Na2Eu2ZnO5 (#156) / DFT (PBEsol) / Hubbard-I f-to-conduction-band excitation energy 7.4 eV